Computed values

[r2SCAN meta-GGA] Sn2Pt2S2Te5Se (Cm, #8) (remark: doubtful: it relaxed to a cell whose proportions differ from the given one's by over 8%): cell volume V (24 atoms) = 660.6 Å³
[DFT (PBEsol)] Sr2Ag2AsPO8 (Amm2, #38): cell volume V = 403.5 Å³, number of formula units Z = 2
[DFT (PBE)] Rb2Pt3Se4 (Fmmm): cell volume V (Z = 4) = 1053 Å³
[rev-vdW-DF2] Sn6C5Ge (P3m1): cell volume V = 215.9 Å³, number of atoms in the cell = 12
[r²SCAN+U] CrVO3 (R3c, #161): cell volume V (hexagonal axes, Z = 6) = 297.6 Å³
[HSEsol] Ta6GeSi2 (P-62m): cell volume V (Z = 1) = 145.3 Å³, volume per atom = 16.14 Å³
[SG4] Ga3AlP3Sb (R3m, #160): cell volume V (hexagonal axes, 24 atoms) = 527.4 Å³, volume per atom = 21.97 Å³
[DFT-LDA] Sc5AsTe4 (Immm, #71): cell volume V (Z = 2) = 458.8 Å³
[r2SCAN meta-GGA] LaCoRhGa2 (P21/m): cell volume V = 180.3 Å³, number of atoms in the cell = 10, volume per atom = 18.03 Å³
[vdW-DF2] sylvanite AgAuTe4: cell volume V = 405.6 Å³, number of atoms in the cell = 12
[r2SCAN meta-GGA] Mo2Pt (P21/m, #11): cell volume V (Z = 2) = 92.52 Å³
[SevenNet-0 (machine-learned potential)] Pb2ScTaO6 (P4/mmm, #123): cell volume V = 138.1 Å³, number of formula units Z = 1
[r²SCAN+rVV10] InSI (R3m): cell volume V (hexagonal axes, 9 atoms) = 262.3 Å³, volume per atom = 29.14 Å³
[LAK] AgIn2SbTe2 (I-4m2, #119): cell volume V (Z = 2) = 442.3 Å³
[r²SCAN+rVV10] Sr2Sb2O2S3 (C2/c, #15): cell volume V = 792.4 Å³, number of atoms in the cell = 36, volume per atom = 22.01 Å³
[r2SCAN meta-GGA] Sc3MgC4 (Immm): cell volume V (16 atoms) = 194.2 Å³, volume per atom = 12.14 Å³
[r2SCAN meta-GGA] ScIn3 (I4/mmm, #139): cell volume V (8 atoms) = 183.6 Å³, volume per atom = 22.95 Å³
[r2SCAN meta-GGA] In4AlP4Sb (Cm): cell volume V = 527.2 Å³, number of formula units Z = 2
[HSE06 hybrid DFT] TlLa2InO6 (P21/c, #14): cell volume V = 290.0 Å³, number of formula units Z = 2
[HSE06 hybrid DFT] Ag3BiS3 (R3c, #161): cell volume V (hexagonal axes, 42 atoms) = 995.0 Å³, volume per atom = 23.69 Å³
[r2SCAN meta-GGA] IrBe2 (P-62m, #189): cell volume V = 89.73 Å³, number of formula units Z = 3, volume per atom = 9.970 Å³
[vdW-DF-cx] PrAl2Si2 (P-3m1, #164): cell volume V (5 atoms) = 105.2 Å³, volume per atom = 21.04 Å³
[BEEF-vdW] AgPd(IO3)3 (P-1, #2): cell volume V = 492.5 Å³, number of formula units Z = 2, volume per atom = 17.59 Å³
[DFT (PBEsol)] PbSnTe2 (P4/mmm, #123): cell volume V = 129.1 Å³, number of atoms in the cell = 4, volume per atom = 32.27 Å³